DFT results

MoSeTe (space group P-3m1) was studied in r²SCAN+D4, where its Debye mean of the sound speeds equals 2.06 km/s, its highest sound speed in any direction equals 4.59 km/s, its lowest sound speed in any direction equals 1.41 km/s, its acoustic impedance of a polycrystal equals 24.2 MRayl and its least lattice thermal conductivity at 300 K by Cahill's model equals 0.49 W/(m K).
Within r²SCAN+U, AgNi2O6Te (space group P1) is found to have a Debye mean of the sound speeds of 3.21 km/s, a highest sound speed in any direction of 6.47 km/s, a lowest sound speed in any direction of 2.35 km/s, an acoustic impedance of a polycrystal of 38.7 MRayl and a least lattice thermal conductivity at 300 K by Cahill's model of 1.09 W/(m K).